Computed values

compound & space group & theory & bulk modulus [GPa] \\
\hline
orthorhombic Bi$_2$La$_3$Te & Immm, #71 & r²SCAN+rVV10 & 56 \\